DFT results

## Pb2SnSTeSe (Imm2)
hybrid DFT (HSE06) results
volume of the conventional unit cell: 357.1 Å³
number of atoms in the cell: 12
volume per atom: 29.76 Å³

## Sb4Al2N3As3 (P3m1)
DFT (PBEsol) results
unit-cell volume: 248.0 Å³
number of atoms in the cell: 12

## AlV (Cmmm)
DFT (r2SCAN) results
unit-cell volume: 58.16 Å³
number of atoms in the cell: 4
volume per atom: 14.54 Å³

## AlGaP2 (P3m1)
PET-OMAD-S (machine-learned potential) results
unit cell volume (4 atoms): 81.20 Å³
volume per atom: 20.30 Å³

## Ag2GdGe2 (I4/mmm)
DFT (r2SCAN) results
unit cell volume: 198.0 Å³
number of atoms in the cell: 10

## Mn3K4F10 (I4/mmm)
r2SCAN+U results
unit cell volume: 525.3 Å³
number of atoms in the cell: 34

## Au2CuSb4 (R-3m)
DFT (r2SCAN) results
unit cell volume (hexagonal axes, 21 atoms): 495.7 Å³

## In3AlAs4 (P-43m)
DFT-LDA results
cell volume V: 208.6 Å³
number of formula units Z: 1
volume per atom: 26.08 Å³

## Zn4PdSr2Ge3 (P-4m2)
DFT (r2SCAN) results
volume of the conventional unit cell: 198.7 Å³
number of formula units Z: 1

## Cu2Al2S2TeSe (Cm)
GAM results
cell volume V: 346.5 Å³
number of formula units Z: 2
volume per atom: 21.66 Å³

## half-Heusler NiMgSb
DFT (PBEsol) results
cell volume: 217.3 Å³
number of atoms in the cell: 12

## SnCa3 (Pm-3m)
DFT (r2SCAN) results
volume of the conventional unit cell (Z = 1): 124.9 Å³